DFT results

Q: What does RPBE give for BLaPtRh$_3$(0001) surface (P6/mmm, no. 191) (remark: on the LaPt2 side of (0001), next to La and Pt)?
A: The dissociation barrier of adsorbed O$_2$ (RPBE) is 0.04 eV, the O$_2$ dissociation TS energy (RPBE) is -1.93 eV and the RPBE energy of O$_2$ fragments coadsorbed on neighboring sites is -3.49 eV.